Simulation summary

Calculations on BaLi$_2$MgO$_8$V$_2$ (space group P$\bar{3}$) with DFT-PBEsol (remark: doubtful) yield a harmonic average of the effective mass of holes over crystal directions of 2.955 m0.
Calculations on Ca$_8$N (space group Fm$\bar{3}$m) with DFT-r2SCAN yield a Re ε$_r$ at 633 nm wavelength of -6.4 and an Im(ε) at 633 nm of 4.8.